Calculated properties

| Formula | Space group | Case | Method | Remark | Result |
|---|---|---|---|---|---|
| Ge-I | - | H_i-P_Ge complex | DFT-HSE06 | - | binding energy for P_Ge^{+} + H_i^{-} → (P_Ge–H_i)^{0} (positive means attraction) 0.82 eV |
| sapphire (Al2O3) | - | v_O-C_Al complex | DFT-r2SCAN | C_Al–v_O can rearrange into a lower defect | binding energy for C_Al^{+} + v_O^{0} → (C_Al–v_O)^{+} (positive means attraction) 2.12 eV |
| quartz (SiO2) | P3221 | Mg_Si-Mg_Si complex | DFT-HSE06 | Mg_Si–Mg_Si(-4) may not be converged; Mg_Si–Mg_Si can rearrange into a lower defect | binding energy for Mg_Si^{2-} + Mg_Si^{2-} → (Mg_Si–Mg_Si)^{4-} (positive means attraction) -2.75 eV |
| 4H-SiC | P63mc | F on C's site next to vanadium (V, which isn't a vacancy) on Si's site | DFT-HSE06 | - | binding energy for F_C^{3+} + V_Si^{0} → (F_C–V_Si)^{3+} (positive means attraction) 0.74 eV; binding energy for F_C^{+} + V_Si^{+} → (F_C–V_Si)^{2+} (positive means attraction) 1.58 eV; binding energy for F_C^{+} + V_Si^{-} → (F_C–V_Si)^{0} (positive means attraction) 1.52 eV; binding energy for F_C^{0} + V_Si^{-} → (F_C–V_Si)^{-} (positive means attraction) 1.85 eV |
| baddeleyite-type HfO2 | - | N_O-Ca_Hf complex | DFT-HSE06 | the host may rearrange around Ca_Hf–N_O(+5); Ca_Hf–N_O(+5) may not be converged; the host may rearrange around Ca_Hf(0); N_O(+5) may not be converged | binding energy for Ca_Hf^{0} + N_O^{5+} → (Ca_Hf–N_O)^{5+} (positive means attraction) 1.51 eV |
| monoclinic ZrO2 | P21/c | Si_Zr-Hf_Zr complex | DFT-HSE06 | - | binding energy for Fermi level at the host's own trapped hole's level (positive means attraction) -0.04 eV; binding energy for EF = Ev + Eg/2 (positive means attraction) -0.01 eV; binding energy for neutral pair from neutral constituents (positive means attraction) -0.01 eV |